With r²SCAN+U, we obtain for Ba3Ti20O40 (space group C2/m) a unit cell volume of 1531 Å³, a number of formula units Z of 2 and a volume per atom of 12.15 Å³.
With PBEsol, we obtain for orthorhombic NbZr$_3$CN$_2$ (space group Imm2) a unit cell volume (Z = 2) of 186.1 Å³.
With PBEsol, we obtain for rhombohedral Sn$_4$NiCo$_3$ (space group R3) a unit cell volume (hexagonal axes, Z = 3) of 370.9 Å³.
Calculations on MnSnF6 (space group R-3) with r²SCAN+U yield a unit cell volume (hexagonal axes) of 347.0 Å³, a number of atoms in the cell of 24 and a volume per atom of 14.46 Å³.
With SCAN, we obtain for cubic Sn$_2$Ir (space group Fm$\bar{3}$m) a unit cell volume of 252.2 Å³, a number of formula units Z of 4 and a volume per atom of 21.02 Å³.
Calculations on NbMnCoAl (space group F-43m) with MACE-MPA-0 (machine-learned potential) yield a unit cell volume (16 atoms) of 212.7 Å³.
Calculations on antiperovskite Ca3NBi (space group Pm-3m) with PBEsol yield a unit cell volume of 114.0 Å³ and a number of formula units Z of 1.
With rev-vdW-DF2, we obtain for monoclinic SnHfS$_4$ (space group C2/c) a unit cell volume of 544.4 Å³ and a number of formula units Z of 4.